Calculated properties

Task: estimate the r2SCAN with HSE06 band edges result for an O interstitial (O_{i}) in BaSr2O3 in P-3m1, #164 (remark: further charges may be stable).
Answer: ZPL (h⁺ capture at q = -2) 2.24 eV, dFC (hole capture, initial charge state -2) 1.17 eV, mean phonon energy of the q → q + 1 hole-capture transition with q = -2 23 meV, lower-bound Huang-Rhys factor for capture of a hole by the defect with charge -2 50.1, ΔEb (classical, nonradiative hole capture, q = -2) 0.25 eV and luminescence peak if a centre of charge -2 captures a hole radiatively 1.08 eV

Task: estimate the r2SCAN+rVV10 with HSE06 band edges result for N on Se's site in beta-InSe in P63/mmc.
Answer: zero-phonon line (ZPL) for electron capture at q = 0 0.80 eV, structural relaxation energy after a defect of charge 0 captures an electron 0.23 eV, mean phonon energy Eph for capture of an electron by the 0 charge state 20 meV, lower bound on the HR factor for electron capture at charge 0 11.6, classical electron capture barrier for charge state 0 0.35 eV and emission peak energy for radiative electron capture in charge state 0 0.57 eV

Task: estimate the r2SCAN with HSE06 band edges result for H at an interstitial site (H_{i}) in KLi4NbO5 in P-1, #2 (remark: further charges may be stable).
Answer: ZPL (h⁺ capture at q = -1) 3.48 eV, dFC (hole capture, initial charge state -1) 2.27 eV, mean phonon energy of the q → q + 1 hole-capture transition with q = -1 40 meV, lower-bound Huang-Rhys factor for capture of a hole by the defect with charge -1 57.3, ΔEb (classical, nonradiative hole capture, q = -1) 0.16 eV and luminescence peak if a centre of charge -1 captures a hole radiatively 1.22 eV

Q: What does r2SCAN+rVV10 with HSE06 band edges give for F replacing Se (F_{Se}) in CdZnSe2 in I-42d, #122?
A: The ZPL (h⁺ capture at q = -1) is 1.35 eV, the dFC (hole capture, initial charge state -1) is 0.50 eV, the mean phonon energy of the q → q + 1 hole-capture transition with q = -1 is 18 meV, the lower-bound Huang-Rhys factor for capture of a hole by the defect with charge -1 is 28.2, the ΔEb (classical, nonradiative hole capture, q = -1) is 0.36 eV and the luminescence peak if a centre of charge -1 captures a hole radiatively is 0.85 eV.

Task: estimate the r2SCAN with HSE06 band edges result for a F interstitial (F_{i}) in silver fluorosulfate (AgSO3F) in P21, #4 (remark: further charges may be stable).
Answer: zero-phonon line (ZPL) for electron capture at q = 0 2.25 eV, structural relaxation energy after a defect of charge 0 captures an electron 1.33 eV, mean phonon energy Eph for capture of an electron by the 0 charge state 57 meV, classical electron capture barrier for charge state 0 0.16 eV, emission peak energy for radiative electron capture in charge state 0 0.92 eV and emission linewidth at 300 K for electron capture by the 0 charge state 0.72 eV

Q: What does r2SCAN with HSE06 band edges give for a Ca monovacancy (V_{Ca}) in Ca3Ga2N4 in C2/c, #15 (site 4e at 0 0.1 0.25)?
A: The zero-phonon line (ZPL) for electron capture at q = -1 is 2.77 eV, the structural relaxation energy after a defect of charge -1 captures an electron is 0.54 eV, the mean phonon energy Eph for capture of an electron by the -1 charge state is 51 meV, the lower bound on the HR factor for electron capture at charge -1 is 10.6, the classical electron capture barrier for charge state -1 is 2.28 eV and the emission peak energy for radiative electron capture in charge state -1 is 2.23 eV.

Task: estimate the r2SCAN with HSE06 band edges result for Co replacing Zr (Co_{Zr}) in Ca2ZrO4 in Pbam, #55 (remark: further charges may be stable).
Answer: ZPL (h⁺ capture at q = -2) 3.12 eV, dFC (hole capture, initial charge state -2) 0.99 eV, mean phonon energy of the q → q + 1 hole-capture transition with q = -2 59 meV, lower-bound Huang-Rhys factor for capture of a hole by the defect with charge -2 16.7, ΔEb (classical, nonradiative hole capture, q = -2) 1.14 eV and luminescence peak if a centre of charge -2 captures a hole radiatively 2.13 eV

Task: estimate the r2SCAN+rVV10 with HSE06 band edges result for Cu replacing Be (Cu_{Be}) in α-beryllium iodide in Ibam, #72.
Answer: zero-phonon line (ZPL) for electron capture at q = 0 3.20 eV, structural relaxation energy after a defect of charge 0 captures an electron 0.23 eV, mean phonon energy Eph for capture of an electron by the 0 charge state 36 meV, lower bound on the HR factor for electron capture at charge 0 6.4, classical electron capture barrier for charge state 0 9.51 eV and emission peak energy for radiative electron capture in charge state 0 2.97 eV

Task: estimate the r2SCAN+rVV10 with HSE06 band edges result for Ca replacing Dy (Ca_{Dy}) in Na3DyCl6 in P21/c, #14 (remark: further charges may be stable).
Answer: zero-phonon line (ZPL) for electron capture at q = 0 4.88 eV, structural relaxation energy after a defect of charge 0 captures an electron 2.03 eV, mean phonon energy Eph for capture of an electron by the 0 charge state 27 meV, lower bound on the HR factor for electron capture at charge 0 75.8, classical electron capture barrier for charge state 0 1.00 eV and emission peak energy for radiative electron capture in charge state 0 2.85 eV

Task: estimate the r2SCAN+rVV10 with HSE06 band edges result for As replacing Se (As_{Se}) in CsGaSe3 in P21/c, #14 (site 4e at 0.05 0.68 0.86).
Answer: zero-phonon line (ZPL) for electron capture at q = 0 1.83 eV, structural relaxation energy after a defect of charge 0 captures an electron 1.07 eV, mean phonon energy Eph for capture of an electron by the 0 charge state 13 meV, lower bound on the HR factor for electron capture at charge 0 85.1, classical electron capture barrier for charge state 0 0.13 eV and emission peak energy for radiative electron capture in charge state 0 0.76 eV

Task: estimate the r2SCAN with HSE06 band edges result for B at an interstitial site (B_{i}) in ferroelectric orthorhombic hafnium oxide (remark: further charges may be stable).
Answer: ZPL (h⁺ capture at q = +1) 3.96 eV

Q: What does r2SCAN with HSE06 band edges give for a P monovacancy (V_{P}) in MgSiAsP in Cc, #9 (remark: further charges may be stable)?
A: The ZPL (h⁺ capture at q = 0) is 0.94 eV, the dFC (hole capture, initial charge state 0) is 0.25 eV, the mean phonon energy of the q → q + 1 hole-capture transition with q = 0 is 26 meV, the lower-bound Huang-Rhys factor for capture of a hole by the defect with charge 0 is 9.6, the ΔEb (classical, nonradiative hole capture, q = 0) is 0.47 eV and the luminescence peak if a centre of charge 0 captures a hole radiatively is 0.69 eV.

Task: estimate the r2SCAN with HSE06 band edges result for Li replacing Zn (Li_{Zn}) in ZnAu2F8 in P21/c, #14 (remark: further charges may be stable).
Answer: zero-phonon line (ZPL) for electron capture at q = 0 2.43 eV, structural relaxation energy after a defect of charge 0 captures an electron 0.71 eV, mean phonon energy Eph for capture of an electron by the 0 charge state 57 meV, lower bound on the HR factor for electron capture at charge 0 12.3, classical electron capture barrier for charge state 0 1.06 eV and emission peak energy for radiative electron capture in charge state 0 1.73 eV

Task: estimate the r2SCAN with HSE06 band edges result for Br replacing Se (Br_{Se}) in sulvanite-type copper vanadium selenide.
Answer: zero-phonon line (ZPL) for electron capture at q = +1 1.07 eV, structural relaxation energy after a defect of charge +1 captures an electron 0.11 eV, mean phonon energy Eph for capture of an electron by the +1 charge state 23 meV, lower bound on the HR factor for electron capture at charge +1 4.9, classical electron capture barrier for charge state +1 2.02 eV and emission peak energy for radiative electron capture in charge state +1 0.95 eV

Task: estimate the r2SCAN with HSE06 band edges result for N replacing O (N_{O}) in γ-bismuth tungstate (site 4a at 0.23 0.27 0.85) (remark: further charges may be stable).
Answer: zero-phonon line (ZPL) for electron capture at q = 0 2.23 eV, structural relaxation energy after a defect of charge 0 captures an electron 0.89 eV, mean phonon energy Eph for capture of an electron by the 0 charge state 66 meV, lower bound on the HR factor for electron capture at charge 0 13.6, classical electron capture barrier for charge state 0 0.51 eV and emission peak energy for radiative electron capture in charge state 0 1.34 eV

Q: What does r2SCAN+rVV10 with HSE06 band edges give for an As monovacancy (V_{As}) in Li2Ba2SbAs in P-6m2, #187?
A: The zero-phonon line (ZPL) for electron capture at q = +2 is 0.89 eV, the structural relaxation energy after a defect of charge +2 captures an electron is 0.31 eV, the mean phonon energy Eph for capture of an electron by the +2 charge state is 23 meV, the lower bound on the HR factor for electron capture at charge +2 is 13.3, the classical electron capture barrier for charge state +2 is 0.28 eV and the emission peak energy for radiative electron capture in charge state +2 is 0.59 eV.

Q: What does r2SCAN with HSE06 band edges give for N replacing O (N_{O}) in calcium diselenite (CaSe2O5) in Pbca, #61 (site 8c at 0.24 0.13 0.77)?
A: The zero-phonon line (ZPL) for electron capture at q = 0 is 3.11 eV, the structural relaxation energy after a defect of charge 0 captures an electron is 0.99 eV, the mean phonon energy Eph for capture of an electron by the 0 charge state is 57 meV, the lower bound on the HR factor for electron capture at charge 0 is 17.4, the classical electron capture barrier for charge state 0 is 1.14 eV and the emission peak energy for radiative electron capture in charge state 0 is 2.12 eV.

Task: estimate the r2SCAN with HSE06 band edges result for Mo replacing vanadium (Mo_{V}) in BiMgVO5 in P21/c, #14 (remark: further charges may be stable).
Answer: ZPL (h⁺ capture at q = 0) 3.19 eV, dFC (hole capture, initial charge state 0) 0.98 eV, mean phonon energy of the q → q + 1 hole-capture transition with q = 0 72 meV, lower-bound Huang-Rhys factor for capture of a hole by the defect with charge 0 13.5, ΔEb (classical, nonradiative hole capture, q = 0) 1.26 eV and luminescence peak if a centre of charge 0 captures a hole radiatively 2.22 eV

Task: estimate the r2SCAN+rVV10 with HSE06 band edges result for F on Se's site in 3R-MoSe2 in R3m (site 3a at 0 0 0.25).
Answer: ZPL (h⁺ capture at q = 0) 0.77 eV, dFC (hole capture, initial charge state 0) 0.37 eV, mean phonon energy of the q → q + 1 hole-capture transition with q = 0 21 meV, lower-bound Huang-Rhys factor for capture of a hole by the defect with charge 0 17.3, ΔEb (classical, nonradiative hole capture, q = 0) 0.11 eV and luminescence peak if a centre of charge 0 captures a hole radiatively 0.40 eV

Q: What does r2SCAN with HSE06 band edges give for O vacancy in YSc3O6 in Ia-3 (remark: further charges may be stable)?
A: The ZPL (h⁺ capture at q = +1) is 3.22 eV and the mean phonon energy of the q → q + 1 hole-capture transition with q = +1 is 53 meV.

Q: What does r2SCAN+rVV10 with HSE06 band edges give for interstitial Te in Mg3TeSe2 in Cc?
A: The zero-phonon line (ZPL) for electron capture at q = +2 is 2.11 eV, the structural relaxation energy after a defect of charge +2 captures an electron is 0.82 eV, the mean phonon energy Eph for capture of an electron by the +2 charge state is 19 meV, the lower bound on the HR factor for electron capture at charge +2 is 42.7, the classical electron capture barrier for charge state +2 is 0.51 eV and the emission peak energy for radiative electron capture in charge state +2 is 1.29 eV.

Task: estimate the r2SCAN+rVV10 with HSE06 band edges result for Cs on Ag's site in CsAgCl2 in Cmcm.
Answer: zero-phonon line (ZPL) for electron capture at q = +1 3.11 eV, structural relaxation energy after a defect of charge +1 captures an electron 0.89 eV, mean phonon energy Eph for capture of an electron by the +1 charge state 24 meV, classical electron capture barrier for charge state +1 1.40 eV, emission peak energy for radiative electron capture in charge state +1 2.22 eV and emission linewidth at 300 K for electron capture by the +1 charge state 0.52 eV

Q: What does r2SCAN with HSE06 band edges give for Tb replacing Li (Tb_{Li}) in Li5ReO6 in C2/m, #12 (site 4g at 0 0.32 0) (remark: further charges may be stable)?
A: The ZPL (h⁺ capture at q = +1) is 2.49 eV, the dFC (hole capture, initial charge state +1) is 0.93 eV, the mean phonon energy of the q → q + 1 hole-capture transition with q = +1 is 77 meV, the lower-bound Huang-Rhys factor for capture of a hole by the defect with charge +1 is 12.0, the ΔEb (classical, nonradiative hole capture, q = +1) is 0.66 eV and the luminescence peak if a centre of charge +1 captures a hole radiatively is 1.56 eV.

Task: estimate the r2SCAN with HSE06 band edges result for interstitial Se in Be2TeSe in I-42d.
Answer: zero-phonon line (ZPL) for electron capture at q = +2 2.50 eV, structural relaxation energy after a defect of charge +2 captures an electron 0.78 eV, emission peak energy for radiative electron capture in charge state +2 1.72 eV and emission linewidth at 300 K for electron capture by the +2 charge state 0.49 eV

Q: What does r2SCAN with HSE06 band edges give for a Ge monovacancy (V_{Ge}) in Cu2CdGeTeS3 in Cm, #8?
A: The zero-phonon line (ZPL) for electron capture at q = +2 is 0.65 eV, the structural relaxation energy after a defect of charge +2 captures an electron is 0.38 eV, the mean phonon energy Eph for capture of an electron by the +2 charge state is 23 meV, the lower bound on the HR factor for electron capture at charge +2 is 17.0 and the classical electron capture barrier for charge state +2 is 0.05 eV.

Q: What does r2SCAN with HSE06 band edges give for Co replacing Al (Co_{Al}) in Al3BC3 in P63cm, #185 (site 6c at 0.35 0 0.89)?
A: The zero-phonon line (ZPL) for electron capture at q = 0 is 1.73 eV, the structural relaxation energy after a defect of charge 0 captures an electron is 0.42 eV, the mean phonon energy Eph for capture of an electron by the 0 charge state is 76 meV, the classical electron capture barrier for charge state 0 is 1.04 eV, the emission peak energy for radiative electron capture in charge state 0 is 1.31 eV and the emission linewidth at 300 K for electron capture by the 0 charge state is 0.44 eV.

Q: What does r2SCAN with HSE06 band edges give for Bi vacancy in NdBi2O4Br in P4/mmm?
A: The zero-phonon line (ZPL) for electron capture at q = +1 is 1.20 eV, the structural relaxation energy after a defect of charge +1 captures an electron is 1.36 eV, the mean phonon energy Eph for capture of an electron by the +1 charge state is 86 meV and the classical electron capture barrier for charge state +1 is 0.00 eV.

Q: What does r2SCAN with HSE06 band edges give for a Cl monovacancy (V_{Cl}) in KZn2(BO3)Cl2 in R32, #155?
A: The ZPL (h⁺ capture at q = 0) is 3.96 eV, the dFC (hole capture, initial charge state 0) is 1.90 eV, the mean phonon energy of the q → q + 1 hole-capture transition with q = 0 is 44 meV, the ΔEb (classical, nonradiative hole capture, q = 0) is 0.56 eV, the luminescence peak if a centre of charge 0 captures a hole radiatively is 2.05 eV and the emission FWHM at 300 K for hole capture in charge state 0 is 0.82 eV.

Task: estimate the r2SCAN with HSE06 band edges result for N replacing O (N_{O}) in Ca4NiO6 in R-3c, #167.
Answer: ZPL (h⁺ capture at q = -1) 2.43 eV, dFC (hole capture, initial charge state -1) 0.54 eV, mean phonon energy of the q → q + 1 hole-capture transition with q = -1 50 meV, lower-bound Huang-Rhys factor for capture of a hole by the defect with charge -1 10.8, ΔEb (classical, nonradiative hole capture, q = -1) 1.66 eV and luminescence peak if a centre of charge -1 captures a hole radiatively 1.89 eV

Task: estimate the r2SCAN with HSE06 band edges result for Mg replacing Na (Mg_{Na}) in KNaLaNbO5 in P4/nmm, #129 (remark: further charges may be stable).
Answer: ZPL (h⁺ capture at q = 0) 4.02 eV, dFC (hole capture, initial charge state 0) 1.12 eV, mean phonon energy of the q → q + 1 hole-capture transition with q = 0 70 meV, lower-bound Huang-Rhys factor for capture of a hole by the defect with charge 0 16.0, ΔEb (classical, nonradiative hole capture, q = 0) 1.88 eV and luminescence peak if a centre of charge 0 captures a hole radiatively 2.90 eV

Q: What does r2SCAN with HSE06 band edges give for Gd replacing Pb (Gd_{Pb}) in PZT 75/25 (Pb4Zr3TiO12) in P1, #1 (site 1a at 0 0 0) (remark: further charges may be stable)?
A: The ZPL (h⁺ capture at q = 0) is 3.21 eV, the dFC (hole capture, initial charge state 0) is 0.83 eV, the mean phonon energy of the q → q + 1 hole-capture transition with q = 0 is 71 meV, the lower-bound Huang-Rhys factor for capture of a hole by the defect with charge 0 is 11.6, the ΔEb (classical, nonradiative hole capture, q = 0) is 1.71 eV and the luminescence peak if a centre of charge 0 captures a hole radiatively is 2.38 eV.

Task: estimate the r2SCAN with HSE06 band edges result for H at an interstitial site (H_{i}) in Bi2P4O13 in C2/c, #15.
Answer: ZPL (h⁺ capture at q = -1) 3.51 eV, dFC (hole capture, initial charge state -1) 2.44 eV, luminescence peak if a centre of charge -1 captures a hole radiatively 1.07 eV and emission FWHM at 300 K for hole capture in charge state -1 0.94 eV